DFT results

isotropic Eliashberg theory in PBEsol gives cubic Nb₆InSi (F4₁32, No. 210) an isotropic Eliashberg Tc of 25.2 K.